First-principles data

HfIr3CoRh2As4 (Pm) by GGA-PBE -> unit-cell volume 170.1 Å³, number of formula units Z 1
Ag3AuIn8 (Ibam) by SevenNet-l3i5 (machine-learned potential) -> unit-cell volume 1126 Å³, number of formula units Z 4
Rb2O (R-3m) by PET-OMat-S (machine-learned potential) -> unit-cell volume (hexagonal axes, Z = 3) 307.3 Å³, volume per atom 34.14 Å³
CuFe2S6 (P21/c) by r2SCAN+rVV10 -> unit-cell volume (Z = 2) 252.7 Å³, volume per atom 14.04 Å³
TaNbS2Cl6 (Cc) by r2SCAN+rVV10 -> unit-cell volume (40 atoms) 978.8 Å³
NaNO2 (Amm2) by r²SCAN -> unit-cell volume (Z = 2) 102.0 Å³
TaNbO4Cl2 (Pm) by HSE06+D3 -> unit-cell volume 123.8 Å³, number of atoms in the cell 8
ZrIr7 (Fm-3m) by HSE -> unit-cell volume 468.7 Å³, number of formula units Z 4, volume per atom 14.65 Å³